DFT results

DFT (r2SCAN) gives eta2-CuAl a specific heat at 300 K of 0.515 J/(g K) and an electrons part of heat capacity of 0.2 J/(mol K).
DFT (r2SCAN) predicts that Ti2AlC MAX phase has a specific heat at 300 K of 0.590 J/(g K) and an electrons part of heat capacity of 0.8 J/(mol K).
DFT (r2SCAN) gives Sc6Ru7Al16 [Fm-3m] a specific heat at 300 K of 0.472 J/(g K) and an electrons part of heat capacity of 12 J/(mol K).
DFT (r2SCAN) gives MoGe2 [Pnma] a specific heat at 300 K of 0.290 J/(g K) and an electrons part of heat capacity of 0.3 J/(mol K).
DFT (r2SCAN) gives SrIrIn2 [Cmcm] a specific heat at 300 K of 0.197 J/(g K) and an electrons part of heat capacity of 1.6 J/(mol K).
r2SCAN+rVV10 gives Ca2Bi [I4/mmm] a specific heat at 300 K of 0.257 J/(g K) and an electrons part of heat capacity of 0.3 J/(mol K).
DFT (r2SCAN) gives CoNb3S6 [P6322] a specific heat at 300 K of 0.418 J/(g K) and an electrons part of heat capacity of 2 J/(mol K).
DFT (r2SCAN) predicts that hexagonal titanium diboride (TiB2) has a specific heat at 300 K of 0.638 J/(g K) and an electrons part of heat capacity of 0.3 J/(mol K).